DFT results

At the r²SCAN+U level, Bi2F8Mn [C2/m] shows a n(Bi 6s) per atom summed over filled states of 1.9, a Bi 6s-band center vs. VBM (occupied states) of -7.84 eV, a n(Bi 6p) per atom summed over filled states of 0.9, a Bi 6p-band center vs. VBM (occupied states) of -4.69 eV, a n(Mn 3d) per atom summed over filled states of 5.1 and a Mn 3d-band center vs. VBM (occupied states) of -1.32 eV.
According to r²SCAN, As2GeRh3Sc3 [P-62m] has a worst-axis ρ0λ of 25.6 ×10⁻¹⁶ Ω m².